According to r2SCAN meta-GGA, the trigonal Ti₄Be₂C₅ (0001) surface (No. 164) has a surface energy of 1.88 J/m^2. At the r2SCAN meta-GGA level, the tetragonal Ta₅Ga₃ (310) surface (No. 140) shows a surface energy of 2.53 J/m^2. At the HSE06 hybrid DFT level, the trigonal Nb₂W₃Mo₄ (11-20) surface (No. 164) (slab thickness = 8.9 Å) (remark: doubtful: it includes the strain energy of another functional's geometry) shows a surface energy of 3.30 J/m^2. At the r2SCAN meta-GGA level, the orthoferrite SmFeO₃ (100) surface (No. 62) shows a surface energy of 1.26 J/m^2. According to r2SCAN meta-GGA, the tetragonal Y₈Ti (100) surface (No. 139) (slab thickness = 10.4 Å) has a surface energy of 1.11 J/m^2. At the r2SCAN meta-GGA level, the (11-20) facet of hexagonal cesium magnesium iodide (CsMgI₃) (No. 194) shows a surface energy of 0.12 J/m^2. At the DFT (PBEsol) level, the (010) facet of lithium azide (LiN₃) (slab thickness = 11.5 Å) shows a surface energy of 0.20 J/m^2. At the r2SCAN meta-GGA level, the tetragonal Ag₂HgMoS₄ (301) surface (No. 121) shows a surface energy of 0.12 J/m^2.